Simulation summary

- orthorhombic AuBaScTe3 [Cmcm, orthorhombic]: r2SCAN meta-GGA cell volume V 736.9 Å³, number of formula units Z 4
- cubic Cs2Hg3Sn2 [I213, cubic]: r2SCAN meta-GGA volume of the unit cell (28 atoms) 1202 Å³, volume per atom 42.94 Å³
- monoclinic CuAl2 (copper dialuminide) [P2/m, monoclinic]: r2SCAN meta-GGA cell volume 84.82 Å³, number of formula units Z 2
- tetragonal CuInSe2 (copper indium selenide) [I-42m, tetragonal]: PET-MAD-S 1.6 (machine-learned potential) unit cell volume 422.2 Å³, number of atoms in the cell 16
- orthorhombic AlB3N4 [Imm2, orthorhombic]: GFN1-xTB (tight binding) (remark: doubtful: it relaxed to a cell whose proportions differ from the given one's by over 8%) unit-cell volume (16 atoms) 184.7 Å³
- B20 GeRu: BLYP volume of the unit cell (8 atoms) 126.4 Å³, volume per atom 15.79 Å³
- rhombohedral Ni3B (trinickel boride) [R-3c, rhombohedral]: DFT (PBEsol) volume of the conventional unit cell (hexagonal axes) 233.3 Å³, number of atoms in the cell 24, volume per atom 9.721 Å³
- tetragonal AlBe2CuTe4 [I-42m, tetragonal]: HSE06 hybrid DFT volume of the conventional unit cell (16 atoms) 398.5 Å³, volume per atom 24.91 Å³
- tetragonal AlAs3Ga2 [I-4m2, tetragonal]: r2SCAN meta-GGA volume of the unit cell 273.5 Å³, number of atoms in the cell 12
- tetragonal AgInO4Sr2 [P4/mmm, tetragonal]: AM05 unit cell volume 142.6 Å³, number of formula units Z 1
- triclinic CrI6Na2O18 [P-1, triclinic]: PBE+U volume of the unit cell (27 atoms) 412.0 Å³, volume per atom 15.26 Å³
- GaAs [P42/mnm]: DFT (PBEsol) unit cell volume 191.5 Å³, number of formula units Z 4, volume per atom 23.94 Å³
- orthorhombic LiN3Si2 [Cmc21, orthorhombic]: r2SCAN+rVV10 unit cell volume (24 atoms) 231.4 Å³
- Ag8Ge [Cmcm]: r2SCAN+rVV10 volume of the conventional unit cell (36 atoms) 609.5 Å³
- monoclinic As5In6Sb [Cm, monoclinic]: HSE06 hybrid DFT unit-cell volume 719.5 Å³, number of formula units Z 2, volume per atom 29.98 Å³
- rhombohedral Cs3F6Tl [R-3c, rhombohedral]: r2SCAN meta-GGA unit cell volume (hexagonal axes) 1490 Å³, number of atoms in the cell 60